Simulation summary

Compound, Symmetry, Case, Theory, E_vac − E_VBM [eV]
PdPt3Se8, No. 166, "two-dimensional structure, 1L", TM, 5.66
(100)-oriented Pb2O3 surface, No. 14, "Pb-terminated, with O and O beneath, from the bulk band edges", r2SCAN meta-GGA, 5.61